When AlBPSb [P3m1] (+1.6% uniaxial strain along [0001]) is calculated with DFT-PBEsol, the mean ε_trans is -0.215 %.

When AlB2-type B₂Mg [P6/mmm, hexagonal] (+0.8% uniaxial strain along [0001]) is calculated with DFT-PBEsol, the mean ε_trans is -0.061 %.

We ran DFT-PBEsol on rutile F₂Mg (-2% uniaxial strain along [001]) and found that its mean ε_trans is 0.563 %.

We ran DFT-PBEsol on InGaAlP3 [P3m1] (+1.6% uniaxial strain along [0001]) and found that its mean ε_trans is -0.347 %.

When trigonal AlGaN₂ [P3m1, trigonal] (-0.75% uniaxial strain along [0001]) is calculated with DFT-PBE, the mean ε_trans is 0.143 %.

When wurtzite InN [P63mc] (+0.5% uniaxial strain along [0001]) is calculated with DFT-PBEsol, the mean ε_trans is -0.130 %.

We ran DFT-PBEsol on cubic TeZn (+3% uniaxial strain along [111]) (remark: doubtful) and found that its mean ε_trans is -0.553 %.

When wurtzite GaN (-3% uniaxial strain along [0001]) is calculated with DFT-PBEsol (remark: doubtful), the mean ε_trans is 0.666 %.